{"formula": "interstitial Br at the Si/Si0.75Ge0.25(001) interface", "case": "1.66×10¹⁴ per cm²", "xc": "HSE06", "remark": "the alloy is an ordered stand-in", "segregation energy from bulk Si0.75Ge0.25 [eV]": 0.00, "dopant segregation energy (interface minus Si bulk) [eV]": -0.04, "partition energy ΔE (in Si − in Si0.75Ge0.25) [eV]": 0.04}
{"formula": "CuCrTiSe4", "sg": "#74", "xc": "r²SCAN", "remark": "metallic, and in good metals electrons carry most of the heat", "B/G": 2.48, "compressional wave velocity [km s⁻¹]": 4.71, "shear wave velocity [km s⁻¹]": 2.41, "average speed of sound [km s⁻¹]": 2.70, "TD [K]": 294, "minimum lattice thermal conductivity κ_min [W m-1 K-1]": 0.71}
{"formula": "SrMnRhP2", "sg": "#119", "xc": "HSE06", "electronic density of states near the Fermi level (within about 0.2 eV) [states/eV per atom]": 0.326}
{"formula": "Pd2B(110) [Pnnm]/Te(10-10) [P3121]", "xc": "r²SCAN+rVV10", "shortest interfacial contact distance [Å]": 2.48, "interface dipole [eV]": -0.14}